Crystal & Symmetry & Method & Result \\
\hline
MnPdAuZn & I-4m2 & r²SCAN with spin–orbit coupling & orbital moments (spins along c, Au) 0.026 μB; orbital moments (spins along a, Au) 0.027 μB \\
AlSc4N4 & I4/mmm & GGA-PBEsol & energy of formation -1.8 eV per atom \\